Q: What does r²SCAN with spin–orbit coupling give for monoclinic RaMn(PO₄)₂ [C2/m, no. 12]?
A: The magnetocrystalline anisotropy coefficient is 0.040 MJ/m³ and the magnetic anisotropy ΔE is 0.040 meV per magnetic atom.

Task: estimate the r²SCAN with spin–orbit coupling result for MnLiFrSe$_2$ [I$\bar{4}$m2].
Answer: magnetocrystalline anisotropy coefficient 0.16 MJ/m³ and magnetic anisotropy ΔE 0.13 meV per magnetic atom

Q: What does r²SCAN with spin–orbit coupling give for Ir$_6$RuMn [P$\bar{6}$m2]?
A: The magnetocrystalline anisotropy coefficient is 1.46 MJ/m³ and the magnetic anisotropy ΔE is 1.0 meV per magnetic atom.

Q: What does r²SCAN with spin–orbit coupling give for Ir$_3$NiCo$_2$ [Cmmm]?
A: The magnetocrystalline anisotropy coefficient is 6.26 MJ/m³, the magnetic anisotropy ΔE is 0.98 meV per magnetic atom and the spin magnetization is 0.14 T.

Q: What does r²SCAN with spin–orbit coupling give for Fe$_2$YCaO$_6$ [Pmn2$_1$]?
A: The magnetocrystalline anisotropy coefficient is 0.39 MJ/m³ and the magnetic anisotropy ΔE is 0.13 meV per magnetic atom.

Q: What does r²SCAN with spin–orbit coupling give for ZrNi9Zn2 [P4/mmm]?
A: The magnetocrystalline anisotropy coefficient is 0.16 MJ/m³, the magnetic anisotropy ΔE is 0.017 meV per magnetic atom, the magnetocrystalline anisotropy field μ₀H_A is 1.7 T, the dimensionless magnetic hardness (κ) is 1.92, the theoretical (BH)_max is 11 kJ/m³ and the spin magnetization is 0.23 T.

Q: What does r²SCAN with spin–orbit coupling give for MnBiRbCl$_6$ [P$\bar{3}$1c]?
A: The magnetocrystalline anisotropy coefficient is 0.041 MJ/m³, the magnetic anisotropy ΔE is 0.073 meV per magnetic atom, the magnetocrystalline anisotropy field μ₀H_A is 0.50 T, the dimensionless magnetic hardness (κ) is 1.11, the theoretical (BH)_max is 8 kJ/m³ and the spin magnetization is 0.21 T.

Q: What does r²SCAN with spin–orbit coupling give for Mn$_4$VSc [R3m]?
A: The magnetocrystalline anisotropy coefficient is -1.67 MJ/m³, the magnetic anisotropy ΔE is -0.19 meV per magnetic atom and the spin magnetization is 0.49 T.

Q: What does r²SCAN with spin–orbit coupling give for trirutile Cr$_2$TeO$_6$?
A: The magnetocrystalline anisotropy coefficient is -0.15 MJ/m³ and the magnetic anisotropy ΔE is -0.045 meV per magnetic atom.

Task: estimate the r²SCAN with spin–orbit coupling result for Al$_3$Rh$_4$Ni [P4/mmm].
Answer: magnetocrystalline anisotropy coefficient 0.21 MJ/m³, magnetic anisotropy ΔE 0.14 meV per magnetic atom, magnetocrystalline anisotropy field μ₀H_A 2.6 T, dimensionless magnetic hardness (κ) 2.48, theoretical (BH)_max 9 kJ/m³ and spin magnetization 0.21 T

Task: estimate the r²SCAN with spin–orbit coupling result for MnCaF$_4$ [P4/nbm].
Answer: magnetocrystalline anisotropy coefficient 0.11 MJ/m³ and magnetic anisotropy ΔE 0.053 meV per magnetic atom

Q: What does r²SCAN with spin–orbit coupling give for Cr$_2$La$_2$C$_3$ [C2/m]?
A: The magnetocrystalline anisotropy coefficient is 0.31 MJ/m³ and the magnetic anisotropy ΔE is 0.10 meV per magnetic atom.

Task: estimate the r²SCAN with spin–orbit coupling result for Pt$_4$Rh$_5$Ni [P4/mmm].
Answer: magnetocrystalline anisotropy coefficient 1.63 MJ/m³, magnetic anisotropy ΔE 0.29 meV per magnetic atom and spin magnetization 0.10 T

Q: What does r²SCAN with spin–orbit coupling give for FeMn$_2$B$_2$ [Cmmm]?
A: The magnetocrystalline anisotropy coefficient is 0.91 MJ/m³, the magnetic anisotropy ΔE is 0.085 meV per magnetic atom, the magnetocrystalline anisotropy field μ₀H_A is 1.3 T, the dimensionless magnetic hardness (κ) is 0.62, the theoretical (BH)_max is 592 kJ/m³ and the spin magnetization is 1.72 T.

Task: estimate the r²SCAN with spin–orbit coupling result for Pt$_5$CrSb [P4/mmm].
Answer: magnetocrystalline anisotropy coefficient 12.0 MJ/m³, magnetic anisotropy ΔE 8.8 meV per magnetic atom, magnetocrystalline anisotropy field μ₀H_A 90 T, dimensionless magnetic hardness (κ) 11.59, theoretical (BH)_max 22 kJ/m³ and spin magnetization 0.33 T

Task: estimate the r²SCAN with spin–orbit coupling result for Mn$_5$V$_4$Ta [P4/mmm].
Answer: magnetocrystalline anisotropy coefficient 1.88 MJ/m³ and magnetic anisotropy ΔE 0.18 meV per magnetic atom

Q: What does r²SCAN with spin–orbit coupling give for Ga$_4$V$_2$Sc [I4/mmm]?
A: The magnetocrystalline anisotropy coefficient is -0.15 MJ/m³ and the magnetic anisotropy ΔE is -0.050 meV per magnetic atom.

Task: estimate the r²SCAN with spin–orbit coupling result for CoFe$_2$ [P$\bar{1}$].
Answer: magnetocrystalline anisotropy coefficient 0.14 MJ/m³, magnetic anisotropy ΔE 0.0098 meV per magnetic atom, magnetocrystalline anisotropy field μ₀H_A 0.14 T, dimensionless magnetic hardness (κ) 0.17, theoretical (BH)_max 259 kJ/m³ and spin magnetization 2.47 T
In experiments on CoFe2 (phase not stated), the saturation magnetisation is 2.43 T (298 K, saturation induction, approximate composition).

Task: estimate the r²SCAN with spin–orbit coupling result for RaLa2FeS5 [I4/mcm].
Answer: magnetocrystalline anisotropy coefficient 0.046 MJ/m³ and magnetic anisotropy ΔE 0.064 meV per magnetic atom

Task: estimate the r²SCAN with spin–orbit coupling result for CrIn$_2$F$_6$ [P$\bar{1}$].
Answer: magnetocrystalline anisotropy coefficient 0.47 MJ/m³ and magnetic anisotropy ΔE 0.40 meV per magnetic atom

Task: estimate the r²SCAN with spin–orbit coupling result for Al$_2$MnTe$_4$ [Fd$\bar{3}$m].
Answer: magnetocrystalline anisotropy coefficient 0.17 MJ/m³ and magnetic anisotropy ΔE 0.20 meV per magnetic atom

Task: estimate the r²SCAN with spin–orbit coupling result for Al$_2$MnTeO$_8$ [Cmmm].
Answer: magnetocrystalline anisotropy coefficient 0.11 MJ/m³ and magnetic anisotropy ΔE 0.081 meV per magnetic atom

Task: estimate the r²SCAN with spin–orbit coupling result for Ni$_9$MgLa$_2$ [R3m].
Answer: magnetocrystalline anisotropy coefficient -0.11 MJ/m³, magnetic anisotropy ΔE -0.013 meV per magnetic atom and spin magnetization 0.15 T

Q: What does r²SCAN with spin–orbit coupling give for Co$_3$Mo$_4$ [P6/mmm]?
A: The magnetocrystalline anisotropy coefficient is -3.06 MJ/m³, the magnetic anisotropy ΔE is -0.60 meV per magnetic atom and the spin magnetization is 0.61 T.

Q: What does r²SCAN with spin–orbit coupling give for Mn$_2$LaBaSe$_5$ [P4/mmm]?
A: The magnetocrystalline anisotropy coefficient is -0.31 MJ/m³ and the magnetic anisotropy ΔE is -0.23 meV per magnetic atom.

Task: estimate the r²SCAN with spin–orbit coupling result for IrSrF$_6$ [R$\bar{3}$].
Answer: magnetocrystalline anisotropy coefficient -7.77 MJ/m³, magnetic anisotropy ΔE -6.2 meV per magnetic atom and spin magnetization 0.09 T

Task: estimate the r²SCAN with spin–orbit coupling result for BaMnBr4 [I41/amd].
Answer: magnetocrystalline anisotropy coefficient -0.091 MJ/m³ and magnetic anisotropy ΔE -0.13 meV per magnetic atom

Task: estimate the r²SCAN with spin–orbit coupling result for Pt$_2$Pd$_8$V [C2/m].
Answer: magnetocrystalline anisotropy coefficient 0.44 MJ/m³ and magnetic anisotropy ΔE 0.45 meV per magnetic atom

Task: estimate the r²SCAN with spin–orbit coupling result for antiperovskite PtMn$_3$N [Pm$\bar{3}$m].
Answer: magnetocrystalline anisotropy coefficient -9.94 MJ/m³ and magnetic anisotropy ΔE -1.3 meV per magnetic atom

Q: What does r²SCAN with spin–orbit coupling give for Zn$_5$V [Cmmm]?
A: The magnetocrystalline anisotropy coefficient is 0.077 MJ/m³ and the magnetic anisotropy ΔE is 0.040 meV per magnetic atom.

Q: What does r²SCAN with spin–orbit coupling give for AlCrPt$_2$ [P4/mmm]?
A: The magnetocrystalline anisotropy coefficient is 8.91 MJ/m³ and the magnetic anisotropy ΔE is 3.3 meV per magnetic atom.

Task: estimate the r²SCAN with spin–orbit coupling result for Fe2Pt9Ag [P4/mmm].
Answer: magnetocrystalline anisotropy coefficient -1.51 MJ/m³, magnetic anisotropy ΔE -0.85 meV per magnetic atom and spin magnetization 0.63 T